Calculated properties

CaIr2P2 (#154), Se_{P} center, in the growth that favours it most | r2SCAN with HSE06 band edges (remark: further charges may be stable) | formation energy with Fermi level at valence band top (charge +1) 2.35 eV | formation energy with Fermi level at valence band top (charge -1) 3.47 eV | formation energy with Fermi level at valence band top (charge -2) 4.25 eV | formation energy with Fermi level at valence band top (charge -3) 5.05 eV
NbBO4 (I41/a) | r²SCAN | shear modulus 138 GPa | Young's modulus 359 GPa
Mg2Ag6Ga (#136) | r²SCAN | states at the Fermi level per eV per atom of its element (Ag 4d) 0.034 | states at the Fermi level per eV per atom of its element (Ga 4s) 0.060 | states at the Fermi level per eV per atom of its element (Ga 4p) 0.50
Ag2PtF6 (#148) | PBEsol | computed smallest direct gap 2.278 eV
F-43m CuBr(110) on Fd-3m Si(110) | r2SCAN+rVV10 with HSE06 band edges | valence offset (film less substrate) -0.777 eV | conduction offset (film less substrate) 0.294 eV
cubic perovskite RbMnCl3 | PBEsol+DMFT | largest lasting moment of a d shell in the paramagnet 4.850 μB | largest instantaneous moment of a d shell 4.865 μB
inverse spinel MgGa2O4 (Imma), Ce on Mg's site | r2SCAN with HSE06 band edges (remark: further charges may be stable) | zero phonon line (hole capture at charge +1) 3.32 eV | relaxation energy (hole capture at charge +1) 0.90 eV | mean phonon energy (hole capture at charge +1) 74 meV | lower bound on the Huang Rhys factor (hole capture at charge +1) 12.2 | classical barrier to nonradiative capture (hole capture at charge +1) 1.62 eV | emission peak if radiative (hole capture at charge +1) 2.42 eV
LaSe2 (#14) | r2SCAN+rVV10 | mean electron effective mass 0.41 m_e
C17H17N3O2 (#7) | HSE06 | computed least direct gap 3.11 eV | computed band gap with spin-orbit coupling 3.11 eV
Y3Au2In4 (#12) | r²SCAN | volume 24 Å³/atom
MgCd3Te4 (P-43m), P on Te's site | the study of a defect (r2SCAN+rVV10, along one configuration coordinate) | width of the defect's emission band at half its height, at 300 K 0.29 eV | defect's Huang-Rhys factor 10.9
SmIr4B4 (#86) | r²SCAN | field gradient Vzz (B) 1.36 ×10²¹ V/m² | field gradient's asymmetry (B) 0.67 | quadrupole coupling size (B) 1.34 MHz | highest NQR line (B) 0.717 MHz